Simulation summary

With DFT (PBEsol), we obtain for CaRuCoSi2 (I-4m2) a unit cell volume (10 atoms) of 156.3 Å³.
Calculations on TiSnP2N6 (Imm2) with PET-OMat-S (machine-learned potential) yield a cell volume of 271.5 Å³ and a number of atoms in the cell of 20.
Calculations on Co2Cu4Al5In3 (C2) with DFT (PBEsol) yield a unit cell volume of 421.3 Å³, a number of formula units Z of 2 and a volume per atom of 15.05 Å³.
Calculations on Ag3NiF6 (P2_1/c) with r2SCAN+U yield a cell volume (Z = 2) of 267.6 Å³.
With MACE-MPA-0 (machine-learned potential), we obtain for NaGeSb (P63mc) a volume of the conventional unit cell of 166.8 Å³ and a number of formula units Z of 2.
Calculations on orthorhombic SrH2 with revPBE+D3 yield a cell volume (12 atoms) of 171.8 Å³.
With DFT (PBEsol), we obtain for GaAlN2 (C2/m) a cell volume of 212.5 Å³, a number of formula units Z of 6 and a volume per atom of 8.854 Å³.
With r2SCAN meta-GGA, we obtain for BaCu2Ga (R-3m) a unit cell volume (hexagonal axes, Z = 3) of 269.6 Å³ and a volume per atom of 22.47 Å³.
With PET-OMat-S (machine-learned potential), we obtain for PuGa3 (Pm-3m) a unit cell volume of 78.41 Å³, a number of formula units Z of 1 and a volume per atom of 19.60 Å³.
Calculations on hexagonal LaBr3 (P6_3/m) with BLYP yield a conventional cell volume (8 atoms) of 281.5 Å³.
With PET-MAD-S 1.6 (machine-learned potential), we obtain for NaHgTe (C2/m) (remark: doubtful: it relaxed to a cell whose proportions differ from the given one's by over 8%) a volume of the unit cell of 405.1 Å³ and a number of atoms in the cell of 12.
Calculations on MnCr2Se6 (C2/m) with r2SCAN+rVV10 yield a cell volume (18 atoms) of 368.3 Å³ and a volume per atom of 20.46 Å³.